According to HSE06 hybrid DFT, rhombohedral EuCuF6 (R-3, #148) has a calculated least direct gap of 3.95 eV. At the r2SCAN meta-GGA level, monoclinic TlAgBeF4 (P2_1/m, #11) shows a r2SCAN gap without the coupling of 3.22 eV. At the r2SCAN meta-GGA level, hexagonal V4AuSnC2 (P-6m2, #187) shows a magnetic moment of 0.00 μB per atom. According to r2SCAN meta-GGA, monoclinic Ba3Sr2Ca7 (P2/m, #10) has a nearest neighbours (Ca–Ca) of 3.77 Å, a nearest neighbours (Sr–Ca) of 3.81 Å, a nearest neighbours (Ba–Ca) of 3.91 Å and a nearest neighbours (Ba–Ba) of 4.15 Å. According to r2SCAN meta-GGA, tetragonal La2Ag3AuGa4 (P-4m2, #115) has a resistivity times mean free path along worst axis of 18.1 ×10⁻¹⁶ Ω m². At the r2SCAN+rVV10 and r2SCAN level, tetragonal Cu4ZrTe4 (I-42m, #121) (remark: signs depend on the cell's orientation) shows a piezoelectric strain coefficient (d14) of 0.4 pC/N and a piezoelectric strain coefficient (d36) of -0.5 pC/N. At the DD-RSH-CAM level, In on Hg's site in cinnabar-type HgSe (P3221) (remark: further charges may be stable) shows a transition level above valence band (+1/0) of 1.47 eV and a transition level below conduction band (+1/0) of 0.01 eV. According to r2SCAN meta-GGA, tetragonal LaPd4Sb2 (P4_2/mnm, #136) has a volume of 20.0 Å³ per atom. At the r2SCAN+rVV10 level, monoclinic Rh2SeSBr2 (Cm, #8) shows an electron mass within layers of 0.38 m_e, an electron density of states mass of 0.66 m_e, an effective density of conduction states at 300 K of 1.3e+19 per cm³, a distance to the next conduction band of 0.62 eV, a hole mass of 1.5 m_e and a hole mass within layers of 1.5 m_e. According to r2SCAN meta-GGA, the tetragonal CoPd3Cu2 (100) surface (P4/mmm, #123) (top layer CoCu2, then 3 Pd) has a work function of 4.55 eV. At the HSE06 hybrid DFT level, RbZnAuTe2 (Cmme) shows a calculated band gap of 2.17 eV. According to r2SCAN meta-GGA, tetragonal MgSbAlTe4 (I-4, #82) has a volume of 35.5 Å³ per atom. At the r2SCAN meta-GGA level, Hf2ZrNi4Bi2Sb2 (I-42m) shows a nearest neighbours (Hf–Ni) of 2.58 Å, a nearest neighbours (Ni–Sb) of 2.58 Å, a nearest neighbours (Zr–Ni) of 2.62 Å and a nearest neighbours (Ni–Bi) of 2.71 Å. At the r2SCAN+rVV10 level, cubic La6Ga2NF (Fm-3m, #225) shows an interband ε2 (0.5 eV) of 42, an interband ε2 (0.75 eV) of 34, an interband ε2 (1 eV) of 29, an interband ε2 (1.25 eV) of 26, an interband ε2 (1.5 eV) of 28 and an interband ε2 (2 eV) of 20. At the r2SCAN meta-GGA level, Sc deposited on 4H-SiC(000-1) shows an interface energy of -0.98 J/m². At the HSE06+D3(BJ) level, rhombohedral Ti3S3Se2Te (R3, #146) (+3.6% [0001] uniaxial strain) shows a calculated band gap of 0.00 eV. At the Boltzmann equation in r2SCAN+U, with Ba's mass set to 55.9 level, orthorhombic barium monoferrite (BaFe2O4) (Cmc2_1, #36) (temperature: 300, grain: 50, mass of: Ba, mass: 55.9) (remark: without scattering by spins) shows a mean lattice thermal conductivity at 300 K by the Boltzmann equation in r2SCAN+U, with one element's mass changed of 2.50 W/(m K), a lattice thermal conductivity in its best direction at 300 K by the Boltzmann equation in r2SCAN+U, with one element's mass changed of 2.79 W/(m K), a lattice thermal conductivity in its worst direction at 300 K by the Boltzmann equation in r2SCAN+U, with one element's mass changed of 2.30 W/(m K), a ratio of the best direction's lattice thermal conductivity to the worst's at 300 K by the Boltzmann equation in r2SCAN+U, with one element's mass changed of 1.21, a mean lattice thermal conductivity with one isotope of each element at 300 K by the Boltzmann equation in r2SCAN+U, with one element's mass changed of 2.50 W/(m K) and a lattice thermal conductivity along a at 300 K by the Boltzmann equation in r2SCAN+U, with one element's mass changed of 2.30 W/(m K). According to r2SCAN+rVV10, trigonal CsPaSb2 (P-3m1, #164) has a magnetic moment of 0.00 μB per atom. At the HSE06 hybrid DFT level, Sb at the Ge position in monoclinic GeSeS (P2_1/c, #14) shows a transition level above valence band (+1/0) of 1.30 eV, a transition level below conduction band (+1/0) of 1.31 eV, a transition level above valence band (0/-1) of 1.55 eV and a transition level below conduction band (0/-1) of 1.06 eV. At the HSE06+D3(BJ) level, ZrPtSe2Te2 (P3m1) (-0.75% uniaxial strain along [11-20]) shows a density of states within about 0.2 eV of the Fermi level of 0.163 states/eV per atom, an energy relative to the unstrained cell of 0.473 meV/atom and a uniaxial stress, positive in tension of -0.853 GPa. According to r2SCAN with HSE06 band edges, a vacancy on the Rb sublattice in rhombohedral RbTmO2 (R-3m, #166) (in the growth regime where the defect forms most readily) (remark: further charges may be stable) has a formation energy with Fermi level in mid gap of -0.44 eV. At the r2SCAN meta-GGA level, cubic CoPt6Cu (Fm-3m, #225) shows a states at the Fermi level of 0.84 per eV per atom. According to r2SCAN+SOC, negative charge carriers (e⁻) in orthorhombic calcium diazide (Ca(N3)2) (Fddd, #70) has a Seebeck coefficient at 900 K (doping 1e+18 per cm³) of -667 μV/K, a Seebeck coefficient at 900 K (doping 1e+19 per cm³) of -469 μV/K, a Seebeck coefficient at 900 K (doping 1e+20 per cm³) of -278 μV/K and a Seebeck coefficient at 900 K (doping 1e+21 per cm³) of -126 μV/K. According to derived from DFT (r2SCAN), monoclinic Na4MgIn2TiSe2S6 (C2/m, #12) has a band gap of the r2SCAN run from which G0W0 starts of 1.22 eV. According to r2SCAN meta-GGA, Cl as an interstitial at the interface of Y3Si5(0001) on Si(111) (1.3×10¹⁴ per cm²) (remark: another sort of site lies lower; a lone dopant may differ; an idealized interface; this method failed its lab check) has an electron barrier of 0.14 eV and a hole barrier of 0.64 eV. According to HSE06 hybrid DFT, hexagonal La3AgGeS7 (P6_3, #173) has a calculated least direct gap of 3.02 eV and a calculated band gap with spin-orbit coupling of 2.80 eV. In experiments on it, the band gap is 2.5 eV (hexagonal). At the r2SCAN meta-GGA level, Ca2RhZnO6 (C2/m) shows a largest spin moment on one atom of 1.483 μB. At the r2SCAN+U+rVV10 level, KMnBr2Cl (P4/mmm) shows a magnetic moment of 0.00 μB per atom. At the r2SCAN meta-GGA level, the tetragonal AgZn2BO4 (103) surface (I-4, #82) (remark: may be polar) shows a surface energy of 0.91 J/m². At the r2SCAN with HSE06 band edges level, Br on S's site in IrSiS (P21/c) (in the growth that favours it most) (remark: further charges may be stable) shows a formation energy with Fermi level in mid gap of 2.02 eV. At the r2SCAN meta-GGA level, trigonal V3PtBe8 (P3m1, #156) shows a net spin moment (with spin-orbit coupling) of 1.11 μB per formula unit. According to SevenNet-0 (machine-learned potential), rhombohedral PbCd5Te6 (R3, #146) has a lowest optical phonon at the zone centre (negative if imaginary) of 25.31 cm⁻¹.